## GeV$_{2}$O$_{6}$ in P4$_{2}$/mnm
r2SCAN+U results
maximum magnetic moment on an individual atom: 0.81 Bohr magnetons
spontaneous magnetization: 0.00 T
E(lowest non-FM order) − E(FM): -9 meV per magnetic atom

## NbIrGa in P$\bar{6}$m2
r2SCAN results
abs. cross section per particle volume (small sphere in water, 400–700 nm): 8.8 μm²/μm³
abs. cross section per particle volume (small sphere in water, 700–1350 nm): 5.1 μm²/μm³

## ZrTiCo$_{2}$ in Fm$\bar{3}$m
r2SCAN results
N_4d(E$_{F}$) of Zr in states/(eV·Zr atom): 0.57
N_3d(E$_{F}$) of Ti in states/(eV·Ti atom): 0.80
N_3d(E$_{F}$) of Co in states/(eV·Co atom): 0.20

## α-Al2O3 in R-3c, Ca on Al's site next to Zn on Al's site
PBE0 results
ε(0/−1) − E$_{v}$: 1.69 eV
ε(−1/−2) − E$_{v}$: 2.29 eV

## CSe2 in Cmce, at 1 GPa
HSE06+D3 results
calculated bandgap energy: 2.70 eV

## Ca$_{2}$ZnAsP in Cmc2$_{1}$
r2SCAN results
average atomic basin volume of calcium from Bader analysis: 14.4 Å3
average atomic basin volume of zinc from Bader analysis: 15.7 Å3
average atomic basin volume of arsenic from Bader analysis: 34.6 Å3
average atomic basin volume of phosphorus from Bader analysis: 35.3 Å3

## Ba2CoZnN in P4/mmm
SevenNet-l3i5 (machine-learned potential) results
formation energy per atom: -0.30 eV per atom

## VP$_{4}$(001) surface in C2/c, slab thickness = 8.1 Å
LDA results
average DOS within approximately ±0.2 eV of the Fermi level: 0.599 states/eV per atom

## CGe$_{2}$Si$_{5}$ in I$\bar{4}$2m
HSE06 results
volume: 17.6 Å³ per atom

## CoV$_{3}$O$_{8}$ in P1, temperature: 300 K
r2SCAN+U results
a-axis lattice thermal conductivity of a single 100 nm grain: 3.5 W/(m K)
κ$_{L}$ along b in a single 100 nm grain: 2.8 W/(m K)
κ$_{L}$ along c in a single 100 nm grain: 2.4 W/(m K)

## CoCr$_{3}$P$_{6}$Te$_{2}$O$_{24}$ in P1
r2SCAN+U shifted to the HSE06 gap results
calculated absorption onset energy minus bandgap: 0.51 eV
α at 589 nm (direct transitions only): 0.00 per μm
limiting efficiency of a 0.5-micrometre-thick solar cell based on the direct absorption spectrum: 7.3 %

## Pd5Zn2 in C2/c
r2SCAN results
imaginary part of the interband dielectric function at 0.5 eV: 71
imaginary part of the interband dielectric function at 0.75 eV: 56
imaginary part of the interband dielectric function at 1 eV: 49
imaginary part of the interband dielectric function at 1.25 eV: 38
imaginary part of the interband dielectric function at 1.5 eV: 30
imaginary part of the interband dielectric function at 2 eV: 20

## Zr4Bi2Sb in I-42d
r2SCAN results
absolute value of the nuclear quadrupole coupling constant of bismuth: 98.5 MHz
position of the highest-frequency peak in the bismuth NQR spectrum: 15.3 MHz
main component V$_{zz}$ of the EFG tensor at Sb: 5.69 ×10²¹ V/m²
η of the EFG at Sb: 0.00
absolute value of the nuclear quadrupole coupling constant of antimony: 74.7 MHz
position of the highest-frequency peak in the antimony NQR spectrum: 22.4 MHz

## Y$_{4}$Al$_{4}$O$_{11}$ in P1, $\mathrm{V_{O}}$ center, Wyckoff position 1a (0.22, 0.84, 0.71)
DD-RSH-CAM results
remark: The perfect crystal gains by a distortion that a defect or a carrier set off in another calculation, so it is probably unstable at 0 K, and these numbers are for the undistorted form
ε(+2/+1) − E$_{v}$: 0.45 eV
E$_{c}$ − ε(+2/+1): 2.98 eV
ε(+1/0) − E$_{v}$: 0.80 eV
E$_{c}$ − ε(+1/0): 2.63 eV
ε(0/−1) − E$_{v}$: 2.55 eV
E$_{c}$ − ε(0/−1): 0.89 eV

## Rb$_{12}$WO$_{6}$ in R$\bar{3}$
r2SCAN results
polarised reflectance contrast ΔR at 633 nm: 3 points
mean imaginary relative permittivity ε″ due to interband transitions in the 800–2500 nm range: 4.9
average 700–1350 nm optical absorption per particle volume for a small spherical nanoparticle in water: 43.3 μm² per μm³
average 400–700 nm optical absorption per particle volume for a small spherical nanoparticle in water: 9.0 μm² per μm³

## SnGe$_{2}$O$_{6}$(110) surface in C2/c, outermost layer O, subsurface O and Sn, from the bulk band edges
r2SCAN results
E$_{vac}$ − E$_{VBM}$: 7.96 eV

## BaAu$_{6}$Ge$_{2}$ in P4/mmm
r2SCAN results
N(E$_{F}$) with SOC: 0.29 per eV per atom

## Rb$_{2}$P$_{2}$S$_{6}$ in Immm, temperature: 300 K
r2SCAN+rVV10 results
cubic-to-harmonic force ratio in percent at classical thermal displacements: 18
% of heat-carrying phonon scattering from 4ph processes: 25
percentage of lattice thermal conductivity from wave-like tunnelling: 13

## CuSnSeF in P4/nmm
r2SCAN + spin-orbit coupling results
remark: The undoped crystal's own electrons and holes change the coefficient by 10 μV/K or more up to 10¹⁸ per cm³ at 600 K and up to 10¹⁹ at 900 K, and the second set's often at heavier doping and lower temperature too. Those values, of which some even have their sign reversed, hang on the gap, and on giving electrons and holes the same relaxation time. r2SCAN usually makes a gap too narrow. HSE06 gives these bands a gap of 1.23 eV
n$_{i}$(600 K): 1.1e+17 cm^-3
n$_{i}$(900 K): 2.5e+18 cm^-3

## C$_{8}$H$_{9}$F$_{8}$N$_{4}$NiP in C2/c
r2SCAN+rVV10 results
C46: 1.3 GPa

## Al$_{2}$SiTe in I$\bar{4}$2d, temperature: 300 K
r2SCAN+rVV10 results
a-axis lattice thermal conductivity of a single 100 nm grain: 6.4 W/(m K)
κ$_{L}$ along b in a single 100 nm grain: 6.4 W/(m K)
κ$_{L}$ along c in a single 100 nm grain: 5.3 W/(m K)

## Rb$_{2}$AsCl$_{3}$F$_{2}$ in P$\bar{1}$
r2SCAN+rVV10 results
volume: 24.0 Å³ per atom

## CsCu$_{2}$I$_{3}$ in Cmcm
HSE06, corrected for spin-orbit coupling results
calculated smallest direct gap: 3.26 eV

## Ba$_{4}$IrAg in C2/c
r2SCAN results
volume: 40.6 Å³ per atom